{"formula": "amorphous Al74Si18Ba8 oxynitride with 34% N", "xc": "r2SCAN+rVV10", "remark": "a learned potential made the glass", "average Born dynamical charge of aluminum [e]": 2.63, "average Born dynamical charge of barium [e]": 2.70, "average Born dynamical charge of nitrogen [e]": -2.25, "average Born dynamical charge of oxygen [e]": -1.95, "average Born dynamical charge of silicon [e]": 3.04}
{"formula": "non-crystalline SnO2–In2O3–ZnO (73.9 mol% SnO2, 8.7 mol% In2O3, 17.4 mol% ZnO)", "xc": "r2SCAN+rVV10", "remark": "a learned potential made the glass", "average Born dynamical charge of indium [e]": 3.35, "average Born dynamical charge of oxygen [e]": -2.09, "average Born dynamical charge of tin [e]": 4.08, "average Born dynamical charge of zinc [e]": 2.22}
{"formula": "amorphous Hf33La30Al29Si8 oxide", "xc": "r2SCAN+rVV10", "remark": "a learned potential made the glass", "average Born dynamical charge of aluminum [e]": 2.81, "average Born dynamical charge of hafnium [e]": 4.70, "average Born dynamical charge of lanthanum [e]": 4.10, "average Born dynamical charge of oxygen [e]": -2.27, "average Born dynamical charge of silicon [e]": 3.28}
{"formula": "non-crystalline Al2O3–MgO–SiO2 (51.5 mol% Al2O3, 34.8 mol% MgO, 13.6 mol% SiO2)", "xc": "r2SCAN+rVV10", "remark": "a learned potential made the glass", "average Born dynamical charge of aluminum [e]": 2.71, "average Born dynamical charge of magnesium [e]": 2.03, "average Born dynamical charge of oxygen [e]": -1.81, "average Born dynamical charge of silicon [e]": 3.09}
{"formula": "amorphous Al74Y16B10 oxynitride with 49% N", "xc": "r2SCAN+rVV10", "remark": "a learned potential made the glass", "average Born dynamical charge of aluminum [e]": 2.62, "average Born dynamical charge of boron [e]": 1.75, "average Born dynamical charge of nitrogen [e]": -2.38, "average Born dynamical charge of oxygen [e]": -2.11, "average Born dynamical charge of yttrium [e]": 3.60}
{"formula": "amorphous Ag20Ge19Si11S50", "xc": "r2SCAN+rVV10", "remark": "a learned potential made the glass", "average Born dynamical charge of silver [e]": 1.08, "average Born dynamical charge of germanium [e]": 2.23, "average Born dynamical charge of sulfur [e]": -1.93, "average Born dynamical charge of silicon [e]": 2.97}
{"formula": "non-crystalline GeO2–Al2O3 (91.3 mol% GeO2, 8.7 mol% Al2O3)", "xc": "r2SCAN+rVV10", "remark": "a learned potential made the glass", "average Born dynamical charge of aluminum [e]": 2.74, "average Born dynamical charge of germanium [e]": 3.30, "average Born dynamical charge of oxygen [e]": -1.67}
{"formula": "non-crystalline Al0.58Si0.42O1.29N0.28", "xc": "r2SCAN+rVV10", "remark": "a learned potential made the glass", "average Born dynamical charge of aluminum [e]": 2.74, "average Born dynamical charge of nitrogen [e]": -2.10, "average Born dynamical charge of oxygen [e]": -1.79, "average Born dynamical charge of silicon [e]": 3.14}